## monoclinic Br2Cl2KNa2Tl (space group P2/m)
r2SCAN results
ΔE_f: -1.79 eV/atom

## tetragonal Co2GaNi (space group P4/mmm)
PBEsol results
remark: doubtful: the cell is unstable against strain in DFT
bulk modulus B_0: 207 GPa

## monoclinic LaPdSn2 (space group P2_1/m)
r2SCAN results
interband imaginary permittivity ε″ at 0.5 eV: 42
interband imaginary permittivity ε″ at 0.75 eV: 26
interband imaginary permittivity ε″ at 1 eV: 17
interband imaginary permittivity ε″ at 1.25 eV: 17
interband imaginary permittivity ε″ at 1.5 eV: 20
interband imaginary permittivity ε″ at 2 eV: 18

## Ga3TeSe2 (space group Cm), +1% biaxial strain in the (001) plane
r²SCAN+D4 results
theoretical direct band gap: 1.190 eV

## tetragonal Pd4Sc5Zn (space group P4/mmm), (110)-oriented surface, 6.9 Å thick layer
optPBE-vdW results
E_vac − E_F: 3.82 eV

## monoclinic C8H16N6S2 (space group C2/c)
r²SCAN+rVV10 results
ΔE_f: -0.08 eV/atom

## C4H14Li2O12P4 (space group C2/c), holes
r²SCAN+SOC results
thermoelectric power at 600 K and a carrier density of 1e+18 cm⁻³: 777 μV K⁻¹
thermoelectric power at 600 K and a carrier density of 1e+19 cm⁻³: 579 μV K⁻¹
thermoelectric power at 600 K and a carrier density of 1e+20 cm⁻³: 381 μV K⁻¹
thermoelectric power at 600 K and a carrier density of 1e+21 cm⁻³: 189 μV K⁻¹

## SrTi0.5Sn0.5O3/SrSn0.75Zr0.25O3 interface on a (001) KSbO3 substrate
a dielectric-dependent hybrid+SOC results
VBO (SrTi0.5Sn0.5O3 − SrSn0.75Zr0.25O3): 0.399 eV
theoretical energy gap of SrTi0.5Sn0.5O3: 5.22 eV
theoretical energy gap of SrSn0.75Zr0.25O3: 5.67 eV

## orthorhombic AsCu3S4
r2SCAN results
3d-projected electron count per Cu site in the occupied bands: 9.7
centre of gravity of the occupied Cu 3d states with respect to the top of the valence band: -2.37 eV
4s-projected electron count per As site in the occupied bands: 1.5
centre of gravity of the occupied As 4s states with respect to the top of the valence band: -13.50 eV
4p-projected electron count per As site in the occupied bands: 2.7
3p-projected electron count per S site in the occupied bands: 4.7

## tetragonal Cl5FRb2Ru (space group I4mm)
r²SCAN+rVV10 shifted to the HSE06 gap results
static refractive index n(0): 1.85
high-frequency dielectric constant: 3.41
real refractive index (589 nm): 1.92
static electronic birefringence: 0.018
589 nm birefringence: 0.008
direct optical absorption onset E_onset at 1 μm⁻¹: 3.28 eV

## ZnO (0001) contacted by LaZn5
r2SCAN results
interface energy: -0.87 J/m^2

## tetragonal As2SrZn2 (space group I4/mmm)
r2SCAN results
atomic volume: 21.7 Å3/atom

## tetragonal FePt3 (space group I4/mmm)
r2SCAN results
m(Fe): 3.48 Bohr magnetons
lab value: FePt3 (phase not stated): ordered moment = 3.3 μB (for Fe)

## hexagonal As3Y5 (space group P6_3/mcm), hafnium substituting for yttrium (15-fold site), site fraction 1/20
PET-MAD-S 1.6 (machine-learned potential) results
energy of substitution: 1.30 eV

## monoclinic Ir2NbTe6 (space group C2/m)
r²SCAN+rVV10 results
Ir-5d N(E_F) per eV per Ir atom: 0.39
Nb-4d N(E_F) per eV per Nb atom: 1.07
Te-5s N(E_F) per eV per Te atom: 0.021
Te-5p N(E_F) per eV per Te atom: 0.34

## rhombohedral Al13Cu3H10O26 (space group R-3m)
r2SCAN results
magnetic moment per atom: 0.00 μB per atom

## rhombohedral Ru3Sb2Zr2 (space group R3m)
HSE06 results
theoretical bandgap: 1.20 eV

## rhombohedral O3Y2 (space group R-3c)
HSE06 results
theoretical lowest direct bandgap: 6.16 eV
theoretical band gap including spin-orbit coupling: 6.04 eV
lab value: O3Y2 (Ia-3): band gap = 5.8 eV; O3Y2 (cubic, Ia-3): band gap = 5.6 eV

## Mg2IrAu (space group I4/mmm)
r2SCAN results
Ir-5d N(E_F) per eV per Ir atom: 0.32
Au-5d N(E_F) per eV per Au atom: 0.037

## tetragonal Fe4Hf5Ir (space group P4/mmm)
r2SCAN results
resistivity × MFP, worst axis: 23.0 ×10⁻¹⁶ Ω m²

## GaAlNP (space group P3m1), +1.5% uniaxial strain along [0001]
HSE06 results
atomic volume: 15.6 Å3/atom

## triclinic Ru2W (space group P-1)
MACE-MPA-0 (machine-learned potential) results
remark: doubtful
lowest optical phonon frequency at Γ (imaginary shown as negative): 18.02 1/cm

## orthorhombic KSeTl (space group Pmn2_1)
DD-r²SCANH with spin-orbit coupling results
theoretical bandgap: 1.82 eV

## orthorhombic C2CuTb (space group Amm2)
PBEsol+U results
DOS within ~0.2 eV of E_F: 0.218 states/eV per atom
mean magnitude of the group velocity on the Fermi surface: 5.434 10⁵ m/s
spin polarization near the Fermi level: -2.03 %
largest atomic spin magnetic moment: 5.940 Bohr magnetons

## Ca11Au4Sn9 (space group Cmmm)
r2SCAN results
average Bader volume of Ca: 14.7 Å^3
average Bader volume of Au: 31.1 Å^3
average Bader volume of Sn: 38.4 Å^3

## monoclinic Cu4Mg2Zn3 (space group C2/m)
r2SCAN results
density of states at the Fermi level: 0.25 per eV per atom

## hexagonal CuFe3Nb2 (space group P6_3/mmc)
r2SCAN results
ħω_p (intraband, unscreened): 2.50 eV
minimum unscreened plasma energy over polarizations: 2.08 eV
ħω of the lowest plasmon: 18.77 eV
plasmonic quality factor −ε_1/ε_2 at 633 nm: 0.16
solar absorptance α_s (opaque): 35 %
daylight transmission at 10 nm thickness: 15 %

## rhombohedral B36CMg3Si9 (space group R3m)
r2SCAN results
3p-projected electron count per Si site in the occupied bands: 2.8
centre of gravity of the occupied Si 3p states with respect to the top of the valence band: -3.17 eV
2p-projected electron count per B site in the occupied bands: 2.4
2p-projected electron count per C site in the occupied bands: 3.5
centre of gravity of the occupied C 2p states with respect to the top of the valence band: -3.57 eV

## rhombohedral Al2InN4Sc (space group R3m), +1.5% biaxial strain parallel to (0001), zero out-of-plane strain
PBEsol results
theoretical bandgap: 1.56 eV

## orthorhombic Cu3Si (space group Pmmn)
r2SCAN results
ΔE_f: -0.06 eV/atom
lab value: Cu3Si (phase not stated): formation enthalpy = -13.6 kJ/mol, or -0.0352 eV/atom

## α-B2Mo (space group P6/mmm), (10-11)-oriented surface, B termination above Mo
r2SCAN results
surface energy per unit area: 0.97 J/m^2

## Cs3Rb5Se4 (space group Pm)
r2SCAN results
conduction-band effective mass: 0.30 m0